## ZnBe₃Se₄ (zinc beryllium selenide) (space group #215)
r2SCAN+rVV10 with independent particles and HSE06's gap results
Abbe value: 21.7